DFT results

crystal; symmetry; method; result
CaSO4; Pmn21; r2SCAN+rVV10; unit cell volume (Z = 2) 150.6 Å³
TiMnPd2; I4/mmm; r2SCAN meta-GGA; unit cell volume (Z = 2) 120.2 Å³
SrPbZrOsO6; I-4; MACE-MPA-0 (machine-learned potential); "unit cell volume (20 atoms) 274.0 Å³; volume per atom 13.70 Å³"
Mg5In; Amm2; rMS-RPBEl; "unit cell volume 282.0 Å³; number of formula units Z 2"
YNiSi3; Cmmm; LAK; "unit cell volume 329.8 Å³; number of atoms in the cell 20; volume per atom 16.49 Å³"
YRu2RhC; P4/mmm; r2SCAN meta-GGA; "unit cell volume 70.90 Å³; number of formula units Z 1; volume per atom 14.18 Å³"
Hf3NbCo8; R3m; r2SCAN meta-GGA; unit cell volume (hexagonal axes, 36 atoms) 484.6 Å³
defect chalcopyrite CdIn2Te4; -; AM05; unit cell volume (14 atoms) 497.7 Å³
MoNi2Si3; R3m; MACE-MPA-0 (machine-learned potential); "unit cell volume (hexagonal axes) 249.9 Å³; number of formula units Z 3; volume per atom 13.89 Å³"
NbCd2Ag; P4/mmm; PET-OMAD-S (machine-learned potential); unit cell volume (Z = 1) 72.18 Å³
Nb5Te4; I4/m; r2SCAN meta-GGA; "unit cell volume 399.4 Å³; number of atoms in the cell 18"
Cs2ScGaTe4; C2; r2SCAN meta-GGA; "unit cell volume (Z = 2) 697.2 Å³; volume per atom 43.58 Å³"